Calculated properties

r2SCAN meta-GGA predicts that CaMgAu2Al2 (No. 164) has an energy above hull of 19 meV/atom, a cohesive energy of 3.59 eV/atom, a states at Fermi level of 0.33 per eV per atom, an unenhanced Sommerfeld coefficient of 4.62 mJ/(mol K²), a density of 7.00 g/cm³ and a formation energy with spin-orbit coupling of -0.648 eV/atom.
r2SCAN meta-GGA predicts that V3Rh (No. 63) has an energy above hull of 66 meV/atom, a cohesive energy of 5.16 eV/atom, a states at Fermi level of 0.61 per eV per atom, an unenhanced Sommerfeld coefficient of 5.72 mJ/(mol K²) and a density of 8.04 g/cm³. Experiment gives V3Rh (Pm-3n) a Sommerfeld coefficient of 10.04 mJ/(mol K²).
r2SCAN meta-GGA gives spinel CuCo2Se4 (Fd-3m) an energy above hull of 0.0 meV/atom, a cohesive energy of 3.71 eV/atom, a states at Fermi level of 0.48 per eV per atom, an unenhanced Sommerfeld coefficient of 7.91 mJ/(mol K²) and a density of 6.70 g/cm³.
r2SCAN meta-GGA gives HfZnGa2 (No. 123) an energy above hull of 0.0 meV/atom, a cohesive energy of 3.80 eV/atom, a states at Fermi level of 0.23 per eV per atom, an unenhanced Sommerfeld coefficient of 2.20 mJ/(mol K²), a density of 9.84 g/cm³ and a formation energy with spin-orbit coupling of -0.420 eV/atom.
r2SCAN meta-GGA predicts that Zr6C2N (P-31m) has an energy above hull of 58 meV/atom, a cohesive energy of 6.93 eV/atom, a states at Fermi level of 0.68 per eV per atom, an unenhanced Sommerfeld coefficient of 14.49 mJ/(mol K²) and a density of 6.33 g/cm³.
r2SCAN meta-GGA gives CaPdIn (No. 62) an energy above hull of 0.0 meV/atom, a cohesive energy of 3.63 eV/atom, a states at Fermi level of 0.44 per eV per atom, an unenhanced Sommerfeld coefficient of 3.09 mJ/(mol K²) and a density of 6.39 g/cm³.
r2SCAN meta-GGA gives SrNi4Sn12 (No. 204) an energy above hull of 40 meV/atom, a cohesive energy of 3.67 eV/atom, a states at Fermi level of 0.43 per eV per atom, an unenhanced Sommerfeld coefficient of 17.3 mJ/(mol K²), a density of 7.42 g/cm³ and a formation energy with spin-orbit coupling of -0.164 eV/atom.
r2SCAN meta-GGA gives CrMnCoGa (No. 216) an energy above hull of 0.0 meV/atom, a cohesive energy of 3.77 eV/atom, a states at Fermi level of 0.35 per eV per atom, an unenhanced Sommerfeld coefficient of 3.32 mJ/(mol K²) and a density of 7.61 g/cm³.
r²SCAN+rVV10 predicts that SnSbTe3 (No. 11) has an energy above hull of 8 meV/atom, a cohesive energy of 2.93 eV/atom, a states at Fermi level of 0.47 per eV per atom, an unenhanced Sommerfeld coefficient of 5.55 mJ/(mol K²), a density of 6.40 g/cm³ and a formation energy with spin-orbit coupling of -0.169 eV/atom.
r2SCAN meta-GGA gives La6AuN (No. 148) an energy above hull of 90 meV/atom, a cohesive energy of 4.53 eV/atom, a states at Fermi level of 0.69 per eV per atom, an unenhanced Sommerfeld coefficient of 13.04 mJ/(mol K²), a density of 6.60 g/cm³ and a formation energy with spin-orbit coupling of -0.561 eV/atom.
r2SCAN meta-GGA gives DyNiAl (P-62m) an energy above hull of 7 meV/atom, a states at Fermi level of 0.78 per eV per atom, an unenhanced Sommerfeld coefficient of 5.49 mJ/(mol K²) and a density of 7.72 g/cm³.
r2SCAN meta-GGA predicts that La7Sc (No. 225) has an energy above hull of 28 meV/atom, a cohesive energy of 3.91 eV/atom, a states at Fermi level of 1.38 per eV per atom, an unenhanced Sommerfeld coefficient of 26.08 mJ/(mol K²) and a density of 6.00 g/cm³.
r2SCAN meta-GGA gives CePm2SmN4 (P2/m) an energy above hull of 2 meV/atom, a states at Fermi level of 0.51 per eV per atom, an unenhanced Sommerfeld coefficient of 9.60 mJ/(mol K²), a density of 8.09 g/cm³ and a net moment without the 4f moments of Pm and Sm of 0.48 μB per formula unit.
r2SCAN meta-GGA gives Ni3Al2 (No. 43) an energy above hull of 72 meV/atom, a cohesive energy of 4.74 eV/atom, a states at Fermi level of 0.51 per eV per atom, an unenhanced Sommerfeld coefficient of 6.00 mJ/(mol K²) and a density of 6.62 g/cm³.
r2SCAN meta-GGA gives SmNi2Si2 (No. 139) an energy above hull of 0.0 meV/atom, a states at Fermi level of 0.60 per eV per atom, an unenhanced Sommerfeld coefficient of 7.10 mJ/(mol K²) and a density of 7.06 g/cm³.
r²SCAN+rVV10 predicts that RuIrTe6 (P-1) has an energy above hull of 91 meV/atom, a cohesive energy of 3.87 eV/atom, a states at Fermi level of 0.44 per eV per atom, an unenhanced Sommerfeld coefficient of 8.32 mJ/(mol K²), a density of 8.77 g/cm³ and a formation energy with spin-orbit coupling of -0.200 eV/atom.
r2SCAN meta-GGA predicts that WRu5Ga4 (No. 123) has an energy above hull of 48 meV/atom, a cohesive energy of 5.37 eV/atom, a states at Fermi level of 0.77 per eV per atom, an unenhanced Sommerfeld coefficient of 18.2 mJ/(mol K²), a density of 11.68 g/cm³ and a formation energy with spin-orbit coupling of -0.284 eV/atom.
r2SCAN meta-GGA gives ScRuRhAl (No. 47) an energy above hull of 12 meV/atom, a cohesive energy of 5.75 eV/atom, a states at Fermi level of 0.38 per eV per atom, an unenhanced Sommerfeld coefficient of 3.56 mJ/(mol K²) and a density of 7.78 g/cm³.
r2SCAN meta-GGA gives Au5In2Al (No. 8) an energy above hull of 67 meV/atom, a cohesive energy of 3.39 eV/atom, a states at Fermi level of 0.31 per eV per atom, an unenhanced Sommerfeld coefficient of 5.76 mJ/(mol K²), a density of 13.14 g/cm³ and a formation energy with spin-orbit coupling of -0.207 eV/atom.
r2SCAN meta-GGA predicts that La7Rh17P12 (No. 12) has an energy above hull of 0.0 meV/atom, a cohesive energy of 5.68 eV/atom, a states at Fermi level of 0.40 per eV per atom, an unenhanced Sommerfeld coefficient of 34.2 mJ/(mol K²) and a density of 8.51 g/cm³.
r2SCAN meta-GGA gives W3Co3C (Fd-3m) an energy above hull of 95 meV/atom, a cohesive energy of 6.48 eV/atom, a states at Fermi level of 0.75 per eV per atom, an unenhanced Sommerfeld coefficient of 12.32 mJ/(mol K²), a density of 14.65 g/cm³ and a formation energy with spin-orbit coupling of 0.056 eV/atom.
r2SCAN meta-GGA gives TiRh5 (No. 65) an energy above hull of 23 meV/atom, a cohesive energy of 5.75 eV/atom, a states at Fermi level of 1.05 per eV per atom, an unenhanced Sommerfeld coefficient of 14.88 mJ/(mol K²) and a density of 11.2 g/cm³.
r2SCAN meta-GGA gives LaAu2In2 (No. 139) an energy above hull of 0.0 meV/atom, a cohesive energy of 3.82 eV/atom, a states at Fermi level of 0.49 per eV per atom, an unenhanced Sommerfeld coefficient of 5.75 mJ/(mol K²), a density of 10.54 g/cm³ and a formation energy with spin-orbit coupling of -0.721 eV/atom.
r2SCAN meta-GGA gives NiCo5Te8 (F-43m) an energy above hull of 34 meV/atom, a cohesive energy of 3.44 eV/atom, a states at Fermi level of 0.38 per eV per atom, an unenhanced Sommerfeld coefficient of 12.5 mJ/(mol K²), a density of 7.66 g/cm³ and a formation energy with spin-orbit coupling of -0.120 eV/atom.